## ordered Cs0.25Li0.75F (P-62c, No. 190)
DFT-r2SCAN results
unit cell volume (16 atoms): 245.0 Å³

## pyrochlore Hg2Ta2O7
DFT-HSE06 results
unit cell volume: 1148 Å³
number of atoms in the cell: 88

## BaY4Ag5 (P4/mmm, No. 123)
DFT-r2SCAN results
unit-cell volume (10 atoms): 254.3 Å³

## CuRuO4 (Cmmm, No. 65)
vdW-DF-cx results
cell volume: 121.2 Å³
number of atoms in the cell: 12

## Eu2AgCuAs2 (P-6m2, No. 187)
MACE-MPA-0 (machine-learned potential) results
conventional cell volume: 138.4 Å³
number of formula units Z: 1
volume per atom: 23.07 Å³

## Sr4CrO6 (R-3c, No. 167)
DFT-r2SCAN results
unit cell volume (hexagonal axes, 66 atoms): 954.4 Å³

## NbPtSe2Te2 (Pm, No. 6)
PBE+D3(BJ) results
unit cell volume: 136.4 Å³
number of formula units Z: 1

## Y3Mg (Pm-3m)
DFT (LDA) results
unit cell volume (Z = 1): 109.8 Å³
volume per atom: 27.46 Å³

## Sc2TiNi2 (Immm, No. 71)
DFT-r2SCAN results
unit cell volume: 167.6 Å³
number of atoms in the cell: 10

## LaLuO3 (P21/m, No. 11)
MACE-MPA-0 (machine-learned potential) results
unit-cell volume (Z = 2): 146.2 Å³

## NiSi (Fm-3m)
MACE-MPA-0 (machine-learned potential) results
unit cell volume: 105.4 Å³
number of formula units Z: 4
volume per atom: 13.17 Å³

## Ru3Ir (P63/mmc, No. 194)
PET-OMat-S (machine-learned potential) results
cell volume V (Z = 2): 111.4 Å³

## Cu3Au-type VPt3
DFT-PBE results
unit cell volume (Z = 1): 60.17 Å³

## ZnMoO2Br4 (C2)
r2SCAN+D4 results
unit cell volume (Z = 2): 401.6 Å³

## Rh5CoAl6 (Cmmm, No. 65)
SevenNet-l3i5 (machine-learned potential) results
cell volume V: 319.2 Å³
number of formula units Z: 2

## Sc2Ni4AlSi3 (P-4m2, No. 115)
DFT-r2SCAN results
unit-cell volume (Z = 1): 139.1 Å³
volume per atom: 13.91 Å³

## ScIn2AlN4 (Pm, No. 6)
DFT (LDA) results
unit cell volume: 108.0 Å³
number of atoms in the cell: 8

## Sr3Ag11 (Immm, No. 71)
DFT-r2SCAN results
cell volume: 635.3 Å³
number of atoms in the cell: 28
volume per atom: 22.69 Å³

## half-Heusler VRuSb
DFT-r2SCAN results
volume of the unit cell: 216.8 Å³
number of atoms in the cell: 12

## Ba2Sr2HfZr3O12 (Pm)
DFT-r2SCAN results
volume of the unit cell: 573.6 Å³
number of atoms in the cell: 40

## Li3NiO3 (Pnnm, No. 58)
r2SCAN+U results
cell volume V: 268.0 Å³
number of atoms in the cell: 28
volume per atom: 9.570 Å³

## TaMoSi (P-62m)
DFT-PBEsol results
unit cell volume: 135.3 Å³
number of formula units Z: 3

## PbSi5Ge6 (Pmm2, No. 25)
DFT-PBEsol results
unit cell volume: 271.0 Å³
number of formula units Z: 1

## Pt2AgZn (P4/mmm, No. 123)
DFT-PBEsol results
unit-cell volume (4 atoms): 59.41 Å³
volume per atom: 14.85 Å³

## L21 ScNi2In
DFT (LDA) results
cell volume V: 227.3 Å³
number of atoms in the cell: 16

## Cu2SiS3 (Cmc21, No. 36)
DFT-PBEsol results
unit cell volume (Z = 4): 409.4 Å³

## BeSe (P42/mnm, No. 136)
PET-OMAD-S (machine-learned potential) results
volume of the conventional unit cell: 141.6 Å³
number of atoms in the cell: 8

## pyrite-type SiP2
PET-OMAD-S (machine-learned potential) results
conventional cell volume: 183.6 Å³
number of atoms in the cell: 12
volume per atom: 15.30 Å³

## Mg2AgZn3 (R-3m)
DFT-HSE06 results
unit cell volume (hexagonal axes): 309.9 Å³
number of formula units Z: 3

## Sc6Ni2In (Immm, No. 71)
DFT-r2SCAN results
volume of the unit cell: 737.6 Å³
number of atoms in the cell: 36

## Pb2HfNbO6 (P4/mmm, No. 123)
DFT-PBE results
unit-cell volume (Z = 1): 139.3 Å³

## Nb6Mg3Ag (Amm2, No. 38)
DFT-r2SCAN results
unit cell volume (Z = 2): 378.4 Å³